| Formula | Symmetry | Method | Result |
|---|---|---|---|
| orthorhombic tritin tetranitride (Sn3N4) | Pnma | PBEsol | volume of the conventional unit cell 355.7 Å³; number of atoms in the cell 28 |
| monoclinic CrFeSe2F2 | Pm | rev-vdW-DF2 | volume of the conventional unit cell (6 atoms) 99.32 Å³ |
| wurtzite MgSe | P63mc | PBEsol | volume of the conventional unit cell 104.6 Å³; number of formula units Z 2 |
| rhombohedral Ba3Rh7B2 | R-3m | r2SCAN | volume of the conventional unit cell (hexagonal axes, 36 atoms) 628.9 Å³; volume per atom 17.47 Å³ |
| tetragonal Au2Be | I4/mmm | PBE | volume of the conventional unit cell 87.72 Å³; number of formula units Z 2; volume per atom 14.62 Å³ |
| rhombohedral Ca3Ni7Cu2 | R-3m | r2SCAN | volume of the conventional unit cell (hexagonal axes) 517.3 Å³; number of atoms in the cell 36; volume per atom 14.37 Å³ |
| monoclinic InP2O2N3 | Cm | r2SCAN | volume of the conventional unit cell 201.6 Å³; number of atoms in the cell 16 |
| rhombohedral HgZn3S3Te | R3m | r2SCAN | volume of the conventional unit cell (hexagonal axes) 552.6 Å³; number of formula units Z 3; volume per atom 23.03 Å³ |
| Ge4AsTe4 | Cm | rev-vdW-DF2 | volume of the conventional unit cell 967.3 Å³; number of formula units Z 4; volume per atom 26.87 Å³ |
| hexagonal Eu3Pt3SiP2 | P-6m2 | r2SCAN | volume of the conventional unit cell 190.2 Å³; number of formula units Z 1; volume per atom 21.13 Å³ |
| rhombohedral ordered Rb0.5Na0.5BCl4 | R-3m | r2SCAN+rVV10 | volume of the conventional unit cell (hexagonal axes, 36 atoms) 849.2 Å³; volume per atom 23.59 Å³ |
| cubic MgBe13 | Fm-3c | r2SCAN | volume of the conventional unit cell 1026 Å³; number of formula units Z 8 |
| tetragonal WOs2Ga | P4/mmm | PET-OMAD-S (machine-learned potential) | volume of the conventional unit cell (4 atoms) 57.03 Å³ |
| rhombohedral Hf2S3 | R-3 | r2SCAN | volume of the conventional unit cell (hexagonal axes, 30 atoms) 608.4 Å³; volume per atom 20.28 Å³ |
| tetragonal LuTa2Ru3 | P4/mmm | PBEsol | volume of the conventional unit cell (6 atoms) 97.34 Å³ |
| orthorhombic dibismuth tritelluride (Bi2Te3) | Pnma | PBE | volume of the conventional unit cell 757.4 Å³; number of atoms in the cell 20 |
| trigonal Cd2SeTe | P3m1 | Stillinger-Weber (force field) | volume of the conventional unit cell 122.9 Å³; number of formula units Z 1 |
| tetragonal ZrTiCo2As2 | P-4m2 | LDA | volume of the conventional unit cell 88.49 Å³; number of formula units Z 1 |
| tetragonal FeCo5In2N2 | I4/mmm | r2SCAN | volume of the conventional unit cell 226.6 Å³; number of atoms in the cell 20 |
| monoclinic Pb4(BO3)2(SO4) | P21/c | HSE06 | volume of the conventional unit cell 1023 Å³; number of atoms in the cell 68 |
| tetragonal Nb5Ge3 | - | r2SCAN | volume of the conventional unit cell 533.1 Å³; number of formula units Z 4 |
| monoclinic NbVO5 | P21/m | r2SCAN+D4 | volume of the conventional unit cell 181.9 Å³; number of atoms in the cell 14 |
| orthorhombic MgTi4N5 | Immm | r2SCAN+rVV10 | volume of the conventional unit cell (Z = 2) 189.4 Å³; volume per atom 9.468 Å³ |
| R8 elemental silicon | R-3 | WC | volume of the conventional unit cell (hexagonal axes, 24 atoms) 430.4 Å³ |
| triclinic C12H14N2O2 | P-1 | r2SCAN+rVV10 | volume of the conventional unit cell (60 atoms) 505.8 Å³; volume per atom 8.430 Å³ |
| rhombohedral ordered Ga0.5Al0.5P0.75As0.25 | R3m | mBEEF | volume of the conventional unit cell (hexagonal axes, 24 atoms) 504.1 Å³ |
| tetragonal ordered Al0.8Ga0.2P | I-4 | PET-MAD-S 1.6 (machine-learned potential) | volume of the conventional unit cell 409.4 Å³; number of atoms in the cell 20 |
| rock-salt SrSe | Fm-3m | PBE | volume of the conventional unit cell 249.2 Å³; number of formula units Z 4 |
| Ta3WC4 | C2/m | r2SCAN | volume of the conventional unit cell (16 atoms) 174.6 Å³; volume per atom 10.91 Å³ |
| rhombohedral Cd3ZnS3Te | R3m | PET-OMAD-S (machine-learned potential) | volume of the conventional unit cell (hexagonal axes) 608.8 Å³; number of formula units Z 3 |
| monoclinic HfTiMo2C4 | C2/m | PBE | volume of the conventional unit cell 173.3 Å³; number of formula units Z 2 |
| orthorhombic Zn3SSe2 | Imm2 | PBEsol | volume of the conventional unit cell 255.1 Å³; number of formula units Z 2 |